When K2NiCl4 (I4/mmm) is calculated with r2SCAN+U+rVV10 shifted to the HSE06 gap, the onset of direct absorption at 1 per μm is 4.28 eV, the calculated onset above band gap is 0.23 eV, the onset of direct absorption at 10 per μm is 4.41 eV, the direct absorption at 589 nm is 0.00 per μm and the efficiency of an ideal solar cell 0.5 μm thick by direct absorption is 0.0 %.
We ran r2SCAN+U+rVV10 and HSE06 on iron(II) hydrazinium sulfate (Fe(N2H5)2(SO4)2) (P-1, #2) and found that its strongest infrared line is 3087 cm-1, its strongest infrared line's intensity is 2532 km/mol, its total infrared intensity is 16981 km/mol and its highest polar longitudinal frequency is 3468 cm-1.
We ran r2SCAN meta-GGA on Nb2V4Sn3C3 (C2/c, #15) and found that its volume is 14 Å³/atom.
We ran r2SCAN meta-GGA on Sc2Ru4ZnGa (P4/mmm, #123) and found that its density of states within about 0.2 eV of the Fermi level is 1.045 states/eV per atom.
When free holes in Cu2HgSnTe2Se2 (C2, #5) is calculated with r2SCAN + spin-orbit coupling (remark: The undoped crystal's own electrons and holes change the coefficient by 10 μV/K or more up to 10¹⁹ per cm³ at 300 K, up to 10²⁰ at 600 K and up to 10²⁰ at 900 K, and the second set's often at heavier doping and lower temperature too. Those values, of which some even have their sign reversed, hang on the overlap, and on giving electrons and holes the same relaxation time. r2SCAN can close a real gap. HSE06 gives these bands a gap of 0.27 eV), the Seebeck coefficient at 300 K (doping 1e+18 per cm³) is -62 μV/K, the Seebeck coefficient at 300 K (doping 1e+19 per cm³) is -11 μV/K, the Seebeck coefficient at 300 K (doping 1e+20 per cm³) is 105 μV/K and the Seebeck coefficient at 300 K (doping 1e+21 per cm³) is 49 μV/K.
We ran r2SCAN+rVV10 on Cu(111) [Fm-3m] with a TiTe2(0001) [P-3m1] overlayer and found that its work of separation is 1.24 J/m², its shortest distance across is 2.52 Å and its contact potential is 0.124 eV.
We ran r2SCAN meta-GGA on ScAsO3 (R-3, #148) and found that its shear modulus is 21 GPa and its Young's modulus is 53 GPa.
We ran GGA-PBEsol on the (100) face of K2CdSbH (P21/m, #11) (7.1 Å thick film) and found that its surface energy is 0.2 J/m2.
When free holes in Na2TiOS2 (P21/c, #14) is calculated with r2SCAN + spin-orbit coupling, the Seebeck coefficient at 900 K (doping 1e+18 per cm³) is 824 μV/K, the Seebeck coefficient at 900 K (doping 1e+19 per cm³) is 626 μV/K, the Seebeck coefficient at 900 K (doping 1e+20 per cm³) is 428 μV/K and the Seebeck coefficient at 900 K (doping 1e+21 per cm³) is 232 μV/K.
When GdMgCuAs2 (P3m1, #156) is calculated with r2SCAN meta-GGA, the energy above hull is 10 meV/atom, the cohesive energy is 4.04 eV/atom and the density is 6.29 g/cm³.
When La2Ge5 (Cmmm, #65) is calculated with r2SCAN meta-GGA, the permittivity at 633 nm (ε1) is 0.22 and the permittivity at 633 nm (ε2) is 20.
We ran r2SCAN meta-GGA on Ca8Pt2Sb (C2/m) (remark: metallic, and in good metals electrons carry most of the heat) and found that its bulk over shear modulus is 3.15, its longitudinal sound speed is 3.45 km/s, its transverse sound speed is 1.63 km/s, its mean sound speed is 1.83 km/s, its Debye temperature is 174 K and its minimum lattice thermal conductivity is 0.38 W/(m K).
We ran r2SCAN+rVV10 on MnTaS4 (P2/m) and found that its magnetisation is 0.38 T and its spin polarisation at Fermi level is 51 %.
When P63/mmc Zr(0001) on I-42d CuAlSe2(101) is calculated with r2SCAN+rVV10 with HSE06 band edges (remark: this method failed a lab check: a barrier's change between two metals on one substrate), the electron barrier is 0.618 eV and the hole barrier is 1.69 eV.
We ran r2SCAN meta-GGA on Sr2LaMn2O7 (I4mm, #107) (spin-polarized, FM) and found that its lattice constant a is 3.864 Å, its lattice constant c is 20.05 Å, its density is 5.948 g/cm³ and its mean distance to the nearest neighbour is 2.085 Å.
We ran r2SCAN+D3(BJ)+SOC on Zr substituting for Ir in A15 Ti3Ir (Pm-3n, #223) (1 of 8 replaced) and found that its substitution energy is 3.6 eV.
We ran r2SCAN meta-GGA on Ta4Ir5Zn (P4/mmm, #123) and found that its unscreened plasma energy of free electrons is 6.62 eV, its least unscreened plasma energy over polarisations is 5.59 eV, its sunlight absorbed by an opaque piece is 40 %, its daylight through a 10 nm film is 20 %, its width of hyperbolic range is 0.00 eV and its mean interband ε2 from 800 to 2500 nm is 17.
We ran r2SCAN+rVV10 on AgNpBr4 (P2/m, #10) and found that its site moments (Np) is 3.74 μB.
We ran r2SCAN with HSE06's shift on amorphous Ge32Sb11Te57 (remark: a learned potential made the glass; this method failed a lab check: Tauc gap, between like materials) and found that its calculated Tauc gap is 0.381 eV.
When Ge on Al's site next to Sc on Al's site in wurtzite AlN (P63mc) is calculated with HSE06 hybrid DFT (remark: some electrons of Ge_Al–Sc_Al(-2) may be the host's own), the binding energy (positive if they attract) (Ge_Al(-1) + Sc_Al(0) + e⁻ → Ge_Al–Sc_Al(-2)) is 0.34 eV.
When BeZn2S3 (Imm2, #44) is calculated with GGA-PBEsol, the volume is 17 Å³/atom.
We ran r2SCAN meta-GGA on Fe2Pd2Ni5 (C2/m, #12) (under biaxial strain of -1.5% in the (010) plane) and found that its calculated band gap is 0.0 eV.
When Na3YTi2Te6 (C2/m, #12) is calculated with r2SCAN+rVV10, the magnetisation is 0.069 T and the spin polarisation at Fermi level is 100 %.
When the (001) face of Fe2PdNi6 (C2/m, #12) (14.3 Å thick film) is calculated with DFT-LDA, the work function is 4.5 eV.